Simulation summary

According to LDA, Ti2VB6 (R-3m) has a cell volume V (hexagonal axes) of 215.1 Å³ and a number of formula units Z of 3.